Ge$_{6}$Se$_{5}$Te (No. 12)
functional: DFT-PBEsol
unit cell volume: 531.5 Å³
number of atoms in the cell: 24
volume per atom: 22.15 Å³

W3O5 (Pnma)
functional: DFT-r2SCAN
unit cell volume (Z = 8): 822.4 Å³

PtZnLa$_{2}$O$_{6}$ (No. 12)
functional: DFT-r2SCAN
unit cell volume (20 atoms): 252.0 Å³

TaSr$_{2}$TlO$_{6}$ (No. 14)
functional: DFT-r2SCAN
unit cell volume: 280.0 Å³
number of atoms in the cell: 20

GaBP$_{2}$ (No. 115)
functional: DFT-PBE
unit cell volume (4 atoms): 64.61 Å³

CaCdSn4Cu2O8 (I4mm)
functional: PBE+D3(BJ)
unit cell volume: 474.3 Å³
number of atoms in the cell: 32
volume per atom: 14.82 Å³

Li2ZnBr2Cl2 (Cmm2)
functional: DFT (LDA)
unit cell volume (Z = 2): 318.3 Å³

Cu$_{3}$Ba$_{2}$O$_{4}$Cl$_{2}$ (No. 139)
functional: BEEF-vdW
unit cell volume: 452.1 Å³
number of atoms in the cell: 22

Ni$_{4}$NdCsAs$_{4}$ (No. 12)
functional: DFT-PBEsol
unit cell volume (20 atoms): 374.1 Å³

GaAgGeSe$_{4}$ (No. 82)
functional: DFT-PBEsol
unit cell volume: 341.2 Å³
number of atoms in the cell: 14

InAl2B2As5 (Imm2)
functional: DFT (LDA)
unit cell volume (20 atoms): 381.0 Å³
volume per atom: 19.05 Å³

Pd2GeSi (Pmc21)
functional: PET-OMat-S (machine-learned potential)
unit cell volume: 127.0 Å³
number of formula units Z: 2

Al$_{8}$Y$_{3}$Sr (No. 156)
functional: DFT-r2SCAN
unit cell volume: 251.6 Å³
number of atoms in the cell: 12

BiBe$_{2}$Ni$_{4}$Te (No. 129)
functional: r²SCAN+rVV10
unit cell volume: 236.2 Å³
number of formula units Z: 2
volume per atom: 14.76 Å³

AuCs$_{2}$O (No. 58)
functional: DFT-r2SCAN
unit cell volume (Z = 4): 486.9 Å³

VTaC2 (P4/mmm)
functional: AM05
unit cell volume: 39.88 Å³
number of atoms in the cell: 4

AgCuGa$_{2}$Te$_{3}$Se (No. 7)
functional: PET-MAD-S 1.6+D3(BJ) (machine-learned potential)
unit cell volume: 435.9 Å³
number of formula units Z: 2
volume per atom: 27.25 Å³

B$_{2}$NOF$_{7}$ (No. 1)
functional: r²SCAN+rVV10
unit cell volume: 128.7 Å³
number of formula units Z: 1

CoP (Pnma)
functional: r²SCANh
unit cell volume: 89.12 Å³
number of formula units Z: 4

GaSr$_{2}$BaO$_{4}$F (No. 140)
functional: DFT-r2SCAN
unit cell volume: 544.7 Å³
number of atoms in the cell: 36

AlCdSbTe (No. 160)
functional: DFT (LDA)
unit cell volume (hexagonal axes): 365.3 Å³
number of atoms in the cell: 12

PbZrO3 (Imma)
functional: r²SCAN+rVV10
unit cell volume: 280.5 Å³
number of atoms in the cell: 20

Ag$_{3}$PtSc$_{4}$ (No. 123)
functional: DFT-r2SCAN
unit cell volume (8 atoms): 154.5 Å³

Zn$_{2}$MgTe$_{3}$ (No. 44)
functional: DFT-HSE06
unit cell volume (Z = 2): 366.7 Å³
volume per atom: 30.56 Å³